{"formula": "CaMg(AsO4)F", "sg": "C2/c", "case": "N_O, site 8f at 0.11 0.22 0.62, in the growth that favours it most", "xc": "r2SCAN with HSE06 band edges", "E_form (E_F at midgap) [eV]": 3.35}